DFT results

With DFT-PBEsol, we obtain for VAlO₃ (space group R32, #155) a cell volume (hexagonal axes, 30 atoms) of 276.2 Å³.
Calculations on ScSbTe3 (space group Pnma) with DFT-r2SCAN yield a cell volume of 675.8 Å³ and a number of atoms in the cell of 20.
Calculations on YRh₃In₂ (space group P-3m1, #164) with DFT-r2SCAN yield a cell volume (12 atoms) of 209.5 Å³.
Calculations on BeSiP2 (space group I-42d) with PET-OMAD-S (machine-learned potential) yield a cell volume of 263.9 Å³ and a number of formula units Z of 4.